DFT results

NaNd2RuO6 [P21/c], at 600 K / DFT (r2SCAN) / third- to second-order force ratio F_3/F_2 in percent at classical thermal displacements 22 / four-phonon scattering as a percentage of all scattering of heat-carrying phonons 14 / percentage of lattice thermal conductivity from wave-like tunnelling 28